Simulation summary

MgCo6As2P2 in Amm2 by r2SCAN meta-GGA → E above hull 48 meV/atom, cohesive energy E_c 4.24 eV atom⁻¹, D(E_F) 0.36 per eV per atom, bare linear specific-heat coefficient γ_b 9.2 mJ/(mol K²), density ρ 7.45 g/cm³